compound	space group	theory	remark	result
CoF2	P42/mnm	PBE	not the ground state	unit-cell volume 71.76 Å³; number of formula units Z 2
lithium orthoborate (Li3BO3)	Cc	r2SCAN	-	unit-cell volume 248.9 Å³; number of formula units Z 4
corundum-type gallium oxide	-	HSE06	-	unit-cell volume (hexagonal axes, Z = 6) 288.9 Å³; volume per atom 9.630 Å³
BaSrC2O6	P2_1/m	r2SCAN	-	unit-cell volume 291.8 Å³; number of formula units Z 2; volume per atom 14.59 Å³
MoNbIr2O8	Pm	PBE	-	unit-cell volume (Z = 1) 136.9 Å³
cubic titanium dioxide	Fm-3m	PBEsol	-	unit-cell volume (Z = 4) 109.4 Å³; volume per atom 9.116 Å³
Mo4N3	I4/mmm	AM05	-	unit-cell volume (Z = 2) 149.8 Å³
BeB2C2	Pmmn	r2SCAN	-	unit-cell volume (20 atoms) 155.6 Å³